Calculated properties

Task: estimate the LDA result for Cs2NaAsBr2Cl4 (I4/mmm).
Answer: unit cell volume 563.9 Å³, number of atoms in the cell 20 and volume per atom 28.20 Å³